Q: What does DFT-r2SCAN give for Ti2Mn2CoRhSi2 (space group P-4m2, no. 115)?
A: The ΔHf is -0.6 eV/atom.